{"compound": "Pu2Ti2O5S2", "space_group": "I4/mmm", "method": "r²SCAN", "electrons per atom (filled shells, O 2p)": 4.8, "band centre from the Fermi level (filled shells, O 2p) [eV]": -5.32, "electrons per atom (filled shells, S 3p)": 4.5, "band centre from the Fermi level (filled shells, S 3p) [eV]": -3.15}
{"compound": "Ti5Ge3N", "space_group": "P6_3/mcm", "method": "r²SCAN", "absorption of a small sphere in water (400 to 700 nm) [μm²/μm³]": 12, "absorption of a small sphere in water (700 to 1350 nm) [μm²/μm³]": 5.0}
{"compound": "Ti3Mn", "space_group": "Fm-3m", "system": "double counting: fixed, bands: pbesol, kelvin: 600", "method": "PBEsol+DMFT at 600 K with a fixed double counting", "magnetic ions' share of the states at the poorer edge of the gap by DMFT, taken as 0 if there is no gap or a wide band sets it [%]": 0.00, "mean lasting moment of the Mn atoms by DMFT [μB]": 0.97}
{"compound": "Fr2WI6", "space_group": "Fm-3m", "method": "r²SCAN+U+rVV10", "energy above hull [meV/atom]": 5, "density [g/cm³]": 6.00}
{"compound": "LiSr2AgO4", "space_group": "P4/mmm", "method": "r²SCAN", "lattice constant a [Å]": 5.711, "lattice constant c [Å]": 3.395, "density [g/cm³]": 5.309, "mean distance to the nearest neighbour [Å]": 2.168}
{"compound": "lithium indium telluride", "space_group": "P-4m2", "method": "r²SCAN+rVV10", "energy of formation [eV per atom]": -0.74}
{"compound": "ferroelectric orthorhombic hafnia", "system": "ion: O, by: vacancy, directions: 3", "method": "HSE06 (on a learned potential's structures, which DFT didn't relax again where its forces were small, with any size correction from that potential's own relaxations, and in HSE06's lattice)", "remark": "here with no correction for the supercell's size", "migration barrier for O by vacancies in all three directions, by HSE06 [eV]": 0.93}
{"compound": "roquesite (copper indium sulfide)", "system": "tin atom occupying an indium lattice site (SnIn), growth conditions giving the lowest defect formation energy", "method": "r²SCAN with HSE06 band edges", "formation energy with Fermi level at valence band top (charge +1) [eV]": -0.31, "formation energy with Fermi level at valence band top (charge 0) [eV]": 0.83, "formation energy with Fermi level at valence band top (charge -1) [eV]": 2.25}
{"compound": "RbNaPuO3", "space_group": "P2_1/m", "method": "r²SCAN", "energy above hull [meV/atom]": 41, "cohesive energy [eV/atom]": 4.76, "density [g/cm³]": 6.29, "formation energy with spin-orbit coupling [eV/atom]": -2.517}
{"compound": "La6GaSn", "space_group": "P4/mmm", "method": "r²SCAN", "field gradient Vzz (Ga) [×10²¹ V/m²]": -0.87, "field gradient's asymmetry (Ga)": 0.00, "quadrupole coupling size (Ga) [MHz]": 3.60, "highest NQR line (Ga) [MHz]": 1.80, "field gradient Vzz (Sn) [×10²¹ V/m²]": 1.15, "field gradient's asymmetry (Sn)": 0.00}
{"compound": "CsCdPdBr6", "space_group": "C2", "method": "r²SCAN+rVV10", "volume [Å³ per atom]": 36.4}
{"compound": "ilmenite cadmium metastannate", "space_group": "R-3", "system": "ε_[1-100] = +2.4%, uniaxial", "method": "r²SCAN", "calculated band gap [eV]": 1.71, "lab value": "unstrained CdSnO3 (ilmenite, R-3): band gap 3.07 eV"}
{"compound": "P63/mmc Hf(10-11) on Fm-3m TiN(100), fit 2", "method": "r²SCAN+rVV10", "work of separation [J/m²]": 3.46, "shortest distance across [Å]": 2.18, "contact potential [eV]": 1.29}
{"compound": "KLi2Sb", "space_group": "Amm2", "method": "HSE06", "energy of formation [eV per atom]": -0.60}
{"compound": "Al3V8(BO3)11", "space_group": "R32", "method": "r²SCAN", "bulk modulus [GPa]": 210}
{"compound": "B2CS", "space_group": "I-42d", "system": "phosphorus atom occupying a carbon lattice site (PC), growth conditions giving the lowest defect formation energy", "method": "r²SCAN with HSE06 band edges", "formation energy with Fermi level in mid gap [eV]": 1.63}
{"compound": "Nb0.7Zr0.3O2.35 gate dielectric on GaN", "method": "r²SCAN with hybrid band edges", "remark": "a learned potential made the glass", "hole barrier [eV]": 1.255}
{"compound": "cubic V3Sn(100)/rhombohedral Ga2O3(10-11)", "method": "r²SCAN+rVV10", "shortest distance across [Å]": 1.98, "interface dipole [eV]": -1.06}
{"compound": "TiPtAl", "space_group": "P6_3/mmc", "system": "(10-12) surface plane, outermost layer PtAl, subsurface 2 Ti", "method": "r²SCAN", "outer atoms move out from slab middle (Al) [Å]": -0.10, "outer atoms move out from slab middle (Pt) [Å]": -0.33}
{"compound": "ThWB4", "space_group": "Cmmm", "method": "r²SCAN", "interband ε2 (0.5 eV)": 38, "interband ε2 (0.75 eV)": 24, "interband ε2 (1 eV)": 16, "interband ε2 (1.25 eV)": 18, "interband ε2 (1.5 eV)": 22, "interband ε2 (2 eV)": 16}
{"compound": "C10H10F6ClN2P", "space_group": "C2/m", "method": "r²SCAN+rVV10", "remark": "doubtful: the cell may not be fully relaxed", "calculated band gap [eV]": 4.55}
{"compound": "Al2Te2Se", "space_group": "Imm2", "system": "(130) surface", "method": "r²SCAN+rVV10", "surface energy [J/m²]": 0.43}
{"compound": "Sr5Ti5O13", "space_group": "P-1", "method": "PBEsol+U", "static permittivity": 66.3}
{"compound": "LaCoO3", "space_group": "Imma", "method": "SOGGA", "density of states within about 0.2 eV of the Fermi level [states/eV per atom]": 0.743, "spin polarisation near the Fermi level [%]": -65.38, "largest spin moment on one atom [μB]": 1.023}
{"compound": "CaIn(BO3)2", "space_group": "R-3", "method": "r²SCAN", "reflectance (450 nm) [%]": 5, "reflectance (550 nm) [%]": 6, "reflectance (633 nm) [%]": 7, "reflectance (650 nm) [%]": 7}
{"compound": "lanthanum oxysulfate", "space_group": "C2/c", "system": "calcium atom occupying a lanthanum lattice site (CaLa)", "method": "HSE06", "transition level above valence band (+2/+1) [eV]": 1.00, "transition level below conduction band (+2/+1) [eV]": 5.79, "transition level above valence band (+1/-1) [eV]": 1.28, "transition level below conduction band (+1/-1) [eV]": 5.51}
{"compound": "MgTaCo2", "space_group": "Fm-3m", "method": "r²SCAN", "plasma frequency [eV]": 3.86, "rms Fermi velocity [×10⁵ m/s]": 5.35, "resistivity times mean free path [×10⁻¹⁶ Ω m²]": 18.2}
{"compound": "2H-NbSe2", "space_group": "P63/mmc", "method": "r²SCAN+rVV10", "resistivity times mean free path along worst axis [×10⁻¹⁶ Ω m²]": 83.1, "spin polarisation of current [%]": 18}
{"compound": "wurtzite GaN", "space_group": "P63mc", "system": "Fe on Ga's site next to Si on Ga's site", "method": "HSE06", "remark": "shallow levels aren't counted", "highest stable charge [e]": 1, "lowest stable charge [e]": 0}
{"compound": "K2CuP4O12", "space_group": "Cc", "method": "r²SCAN+U", "calculated least direct gap [eV]": 2.91}
{"compound": "Sc6Cu5In", "space_group": "Cmmm", "method": "r²SCAN", "permittivity at 633 nm (ε1)": -0.58, "permittivity at 633 nm (ε2)": 9.5}
{"compound": "KTiIO6", "space_group": "P312", "method": "HSE06", "calculated band gap [eV]": 3.77}